rev-vdW-DF2 run on SnZn3Te4 [P-43m] finished: volume of the conventional unit cell (8 atoms) = 270.5 Å³, volume per atom = 33.81 Å³
SevenNet-l3i5 (machine-learned potential) run on RhCoAu2 [#12] finished: volume of the unit cell (8 atoms) = 124.6 Å³
DFT (r2SCAN) run on A15 Zr3Sn [#223] finished: unit cell volume = 178.9 Å³, number of atoms in the cell = 8
DFT (PBE) run on GaAlAs2 [#31] finished: volume of the conventional unit cell = 188.8 Å³, number of formula units Z = 2
MACE-MPA-0 (machine-learned potential) run on Cu2HfSe3 [#12] finished: volume of the conventional unit cell = 517.2 Å³, number of formula units Z = 4
DFT (r2SCAN) run on Y2Al [P63/mmc] finished: volume of the unit cell = 160.0 Å³, number of atoms in the cell = 6
MACE-MPA-0+D3(BJ) (machine-learned potential) run on ScAlO3 [#160] finished: volume of the conventional unit cell (hexagonal axes, Z = 3) = 165.0 Å³
PET-OMAD-S (machine-learned potential) run on Hf2AgCu [P4/mmm] finished: unit cell volume = 69.94 Å³, number of formula units Z = 1
PET-OMat-S (machine-learned potential) run on Co3Si [#63] finished: unit-cell volume (16 atoms) = 171.4 Å³
DFT (PBEsol) run on ErCoC [#131] finished: unit cell volume = 85.56 Å³, number of atoms in the cell = 6, volume per atom = 14.26 Å³
DFT (r2SCAN) run on Pb3STe2 [I4/mmm] finished: volume of the conventional unit cell (Z = 2) = 387.6 Å³
PET-OMAD-S (machine-learned potential) run on TaNb3As2Bi2 [#8] finished: cell volume = 316.1 Å³, number of formula units Z = 2